Computed values

cubic BaMoSe3 (space group No. 221) / PBEsol / cell volume: 124.0 Å³ / number of atoms in the cell: 5
tetragonal LaHgAsO (space group No. 129) / HSE06 / cell volume (Z = 2): 166.3 Å³
monoclinic CdSe (cadmium(II) selenide) (space group No. 5) / r2SCAN / volume of the conventional unit cell: 304.8 Å³ / number of atoms in the cell: 12 / volume per atom: 25.40 Å³
orthorhombic Hf3Nb2B6 (space group No. 65) / r2SCAN / volume of the unit cell (22 atoms): 253.2 Å³
Zr2Ir (space group I4/mcm) / PBEsol / cell volume V (Z = 4): 235.0 Å³
Fe3Co4Pt3 (space group P3m1) / vdW-DF2 / cell volume: 140.7 Å³ / number of atoms in the cell: 10
rhombohedral W4Ti (space group No. 166) / PBEsol / volume of the conventional unit cell (hexagonal axes): 233.7 Å³ / number of formula units Z: 3
Bi4SeS (space group P-3m1) / rVV10 / unit cell volume (12 atoms): 377.4 Å³
orthorhombic B3PN2 (space group No. 44) / GFN1-xTB (tight binding) / unit cell volume (12 atoms): 93.41 Å³
MnGe2Se4 (space group P21/m) / r2SCAN+rVV10 / unit cell volume: 350.1 Å³ / number of atoms in the cell: 14 / volume per atom: 25.01 Å³
monoclinic BaY(BO3)2 (space group No. 15) / r2SCAN / unit cell volume: 535.2 Å³ / number of atoms in the cell: 40
orthorhombic SrSiO3 (strontium metasilicate) (space group No. 19) / SevenNet-0+D3(BJ) (machine-learned potential) / unit cell volume (Z = 4): 286.2 Å³